DFT results

DFT (PBEsol) run on In3SbSeTe5 (Cm) finished: cell volume V = 591.7 Å³, number of atoms in the cell = 20